{"formula": "C6H4CsNO3", "sg": "P21/c", "case": "F on O's site, site 4e at 0.14 0.49 0.16, in equilibrium with the phases into which the crystal would decompose", "xc": "r²SCAN+rVV10 with HSE06 band edges", "remark": "further charges may be stable", "formation energy with Fermi level in mid gap [eV]": 1.85}
{"formula": "cubic TaN(100) covered by MgF2(110)", "xc": "r²SCAN+rVV10", "remark": "this method missed its lab check", "electronic permittivity of the film along the normal": 1.96}
{"formula": "V3Rh5", "sg": "Cmmm", "xc": "DFT (r2SCAN)", "plasma frequency [eV]": 3.62, "rms Fermi velocity [×10⁵ m/s]": 3.20, "resistivity times mean free path [×10⁻¹⁶ Ω m²]": 13.4, "lowest plasma frequency [eV]": 3.13, "highest plasma frequency [eV]": 4.26, "resistivity times mean free path along best axis [×10⁻¹⁶ Ω m²]": 10.0}
{"formula": "Pt-Au-Zn compound Pt2AuZn4", "sg": "No. 65", "xc": "G₀W₀@r²SCAN", "lifetime of electrons at 2 eV by G0W0 [fs]": 9.7, "inelastic mean free path of electrons at 2 eV by G0W0 [nm]": 9.6, "inelastic mean free path of electrons at 5 eV by G0W0 [nm]": 3.3, "lifetime of holes at 2 eV by G0W0 [fs]": 13.3, "inelastic mean free path of holes at 2 eV by G0W0 [nm]": 5.7}
{"formula": "Sc-Zr-In compound Sc6ZrIn5", "sg": "No. 71", "xc": "DFT (r2SCAN)", "states at the Fermi level per eV per atom of its element (Sc 3d)": 0.96, "states at the Fermi level per eV per atom of its element (Zr 4d)": 1.66, "states at the Fermi level per eV per atom of its element (In 5s)": 0.013, "states at the Fermi level per eV per atom of its element (In 5p)": 0.23}
{"formula": "Zn4CaSeTe4", "sg": "No. 44", "xc": "TASK", "hole mass (harmonic mean over directions) [m_e]": 0.661}
{"formula": "tetradymite (Bi2Te2S)", "sg": "R-3m", "case": "electrons", "xc": "r²SCAN + SOC", "remark": "The undoped crystal's own electrons and holes change the coefficient by 10 μV/K or more up to 10¹⁸ per cm³ at 300 K, up to 10¹⁹ at 600 K and up to 10¹⁹ at 900 K, and the second set's often at heavier doping and lower temperature too. Those values hang on the gap, and on giving electrons and holes the same relaxation time. r2SCAN usually makes a gap too narrow. HSE06 gives these bands a gap of 0.18 eV", "highest power factor over relaxation time (with a coefficient of at least 100 microvolt per K, 600 K) [×10¹⁰ W/(m K² s)]": 7.6, "highest power factor over relaxation time (with a coefficient of at least 100 microvolt per K, 900 K) [×10¹⁰ W/(m K² s)]": 13}
{"formula": "A15 IrTi3", "sg": "No. 223", "xc": "r²SCAN+D4", "formation energy [eV/atom]": -0.61}
{"formula": "Y-Ni-Sn compound Y2Ni2Sn3", "sg": "No. 63", "xc": "DFT (r2SCAN)", "nearest neighbours (Ni–Sn) [Å]": 2.60, "nearest neighbours (Y–Ni) [Å]": 2.84, "nearest neighbours (Y–Sn) [Å]": 3.10}
{"formula": "RuPd2NiGe2", "sg": "P-4m2", "case": "+0.5% uniaxial strain along [001]", "xc": "DFT (r2SCAN)", "lowest optical phonon at the zone centre (negative if imaginary) [cm⁻¹]": 73.04}
{"formula": "Li2AgBiS4 (lithium silver bismuth sulfide)", "sg": "No. 121", "xc": "DFT (r2SCAN)", "remark": "doubtful", "mean electronic relative permittivity": 9.080, "long-wavelength refractive index (mean over directions)": 3.013}
{"formula": "ScTiB4 (scandium titanium boride)", "sg": "No. 191", "case": "periodic 1/1 multilayer", "xc": "DFT (r2SCAN)", "formation energy [eV/atom]": -1.02}
{"formula": "C3H5NO", "sg": "No. 14", "xc": "r²SCAN+rVV10", "distance to the next valence band [eV]": 0.00}
{"formula": "hexagonal BaBr2", "xc": "r²SCAN+rVV10", "elastic constant (C11) [GPa]": 53.2, "elastic constant (C12) [GPa]": 27.3, "elastic constant (C13) [GPa]": 23.8, "elastic constant (C33) [GPa]": 45.6, "elastic constant (C44) [GPa]": 17.4}
{"formula": "U2ZnGa3", "sg": "P63/mmc", "case": "(10-11) surface", "xc": "DFT (r2SCAN)", "surface energy [J/m2]": 1.43}
{"formula": "La2Mn2Se5 (lanthanum manganese selenide)", "sg": "No. 46", "xc": "r²SCAN+rVV10", "distance to the next valence band of its spin [eV]": 0.00}
{"formula": "BaPbW2O8 (barium lead tungsten oxide)", "sg": "No. 119", "xc": "HSE06+BSE", "binding energy of the lowest direct exciton [eV]": 1.660, "energy of the lowest bright exciton [eV]": 4.629, "refractive index at 589 nm with excitons": 2.015}
{"formula": "ScHfTaO6 (scandium hafnium tantalum oxide)", "sg": "No. 102", "xc": "DFT (r2SCAN)", "electron effective mass [m_e]": 1.80}
{"formula": "BaHBr(101) covered by rhombohedral Al2O3(0001)", "xc": "r²SCAN+rVV10", "work of separation [J/m²]": 1.13, "shortest distance across [Å]": 1.66, "interface dipole [eV]": 0.04}
{"formula": "Cu2InO4", "sg": "I41/a", "xc": "GW (G₀W₀@r²SCAN)", "quasiparticle weight at valence top": 0.66, "quasiparticle weight at conduction bottom": 0.66}
{"formula": "pyrochlore Sn2Lu2O7", "case": "(110)-oriented surface", "xc": "DFT (r2SCAN)", "surface ionization energy [eV]": 5.30}
{"formula": "AgCl2 (silver chloride)", "sg": "No. 12", "xc": "r²SCAN+rVV10", "Curie Weiss temperature [K]": -97}
{"formula": "Tl6VBr8", "sg": "Fm-3m", "xc": "r²SCAN+U+rVV10", "field gradient Vzz (Tl) [×10²¹ V/m²]": 7.87, "field gradient's asymmetry (Tl)": 0.48, "field gradient Vzz (V) [×10²¹ V/m²]": 0.00}
{"formula": "HgCd2S3 (mercury cadmium sulfide)", "sg": "No. 36", "case": "native Cd interstitial (Cd_{i}), under the most favorable growth conditions for the defect", "xc": "r²SCAN+rVV10 with HSE06 band edges", "remark": "further charges may be stable", "formation energy with Fermi level at valence band top (charge +2) [eV]": -0.59, "formation energy with Fermi level at valence band top (charge 0) [eV]": 2.02}
{"formula": "MnFe2F6 (manganese iron fluoride)", "sg": "No. 136", "xc": "hybrid DFT (HSE06)", "sizes of the largest moments within atomic spheres (Mn) [μB]": 4.24, "sizes of the largest moments within atomic spheres (Fe) [μB]": 3.47}
{"formula": "Mg2InO4 (magnesium indium oxide)", "sg": "No. 11", "xc": "DFT (r2SCAN)", "volume [Å³/atom]": 11.6}
{"formula": "LuSBr", "sg": "No. 59", "case": "temp. 600 K", "xc": "r²SCAN+rVV10", "median free path (heat carriers) [nm]": 11, "median speed (heat carriers) [km/s]": 1.8, "median lifetime (heat carriers) [ps]": 6.4}
{"formula": "CaZnAl3", "sg": "I-4m2", "xc": "DFT (r2SCAN)", "reflectance (450 nm) [%]": 67, "reflectance (550 nm) [%]": 57, "reflectance (633 nm) [%]": 58, "reflectance (650 nm) [%]": 57}
{"formula": "stannite ZnCu2SiSe4", "xc": "DFT (r2SCAN)", "mean phonon frequency (Cu) [cm-1]": 123, "mean phonon frequency (Zn) [cm-1]": 136, "mean phonon frequency (Si) [cm-1]": 345, "mean phonon frequency (Se) [cm-1]": 164}
{"formula": "La3CuZrS7", "sg": "P63", "case": "+1.2% biaxial strain in the (10-10) plane", "xc": "PET-MAD-S 1.6 (machine-learned potential)", "remark": "doubtful", "energy relative to the unstrained cell [meV/atom]": 1.665, "mean in-plane stress, positive in tension [GPa]": 0.882}
{"formula": "Ti-Pt-In compound Ti2Pt2In", "sg": "No. 136", "xc": "DFT (r2SCAN)", "elastic constant (C11) [GPa]": 244, "elastic constant (C12) [GPa]": 138, "elastic constant (C13) [GPa]": 138, "elastic constant (C33) [GPa]": 232, "elastic constant (C44) [GPa]": 50.1, "elastic constant (C66) [GPa]": 74.3}
{"formula": "CrSiS3", "sg": "No. 148", "xc": "r²SCAN+rVV10", "remark": "without scattering by spins", "lattice thermal conductivity along a at 300 K by the Boltzmann equation in r2SCAN [W/(m K)]": 47.22, "lattice thermal conductivity along b at 300 K by the Boltzmann equation in r2SCAN [W/(m K)]": 47.22, "lattice thermal conductivity along c at 300 K by the Boltzmann equation in r2SCAN [W/(m K)]": 2.96, "mean lattice thermal conductivity with one isotope of each element at 300 K by the Boltzmann equation in r2SCAN [W/(m K)]": 33.12, "lattice thermal conductivity in r2SCAN with dispersion forces at 300 K in the best direction [W/(m K)]": 47.2}